ZnTlGaO4 in R3m
functional: PET-MAD-S 1.6 (machine-learned potential)
volume of the conventional unit cell (hexagonal axes, Z = 3): 256.6 Å³